crystal & symmetry & theory & result \\
\hline
Rb2O & Pnma & r²SCAN & unit-cell volume 285.4 Å³; number of atoms in the cell 12 \\
ZnMgS$_2$ & #31 & PBEsol & unit-cell volume 172.8 Å³; number of formula units Z 2 \\
Ca9In3N2 & P-3m1 & r²SCAN & unit-cell volume 374.5 Å³; number of atoms in the cell 14 \\
Al$_5$P$_2$AsSb$_2$ & #119 & GAM & unit-cell volume (20 atoms) 498.2 Å³ \\
TlMgO$_6$I & #149 & PBEsol & unit-cell volume 111.3 Å³; number of atoms in the cell 9; volume per atom 12.37 Å³ \\
Ag$_3$Pd$_2$Sr & #191 & r²SCAN & unit-cell volume (Z = 1) 121.1 Å³ \\
SnZrHf$_2$Se$_8$ & #121 & PBEsol & unit-cell volume 563.6 Å³; number of formula units Z 2 \\
AlGaS$_3$ & #161 & LDA & unit-cell volume (hexagonal axes) 513.3 Å³; number of atoms in the cell 30 \\
GaRuC & #11 & PBEsol & unit-cell volume (Z = 4) 147.6 Å³ \\
CdSnTeSe & #123 & CHGNet 0.3.0 (machine-learned potential) & unit-cell volume (Z = 1) 116.1 Å³ \\
TaBiNa$_2$O$_6$ & #14 & r²SCAN+rVV10 & unit-cell volume 241.2 Å³; number of atoms in the cell 20 \\
Pb$_2$Cu$_5$Hf$_8$ & #65 & SCAN & unit-cell volume (Z = 2) 572.4 Å³ \\
Nb$_4$Ba$_2$CsN$_8$ & #139 & r²SCAN & unit-cell volume (Z = 2) 544.5 Å³; volume per atom 18.15 Å³ \\
BeMg$_3$N$_2$O & #123 & PBEsol & unit-cell volume (7 atoms) 71.76 Å³ \\
BiAgNb$_6$ & #200 & r²SCAN & unit-cell volume (8 atoms) 148.5 Å³ \\
orthorhombic LaTiO3 & Pnma & CHGNet 0.3.0 (machine-learned potential) & unit-cell volume 252.6 Å³; number of atoms in the cell 20; volume per atom 12.63 Å³ \\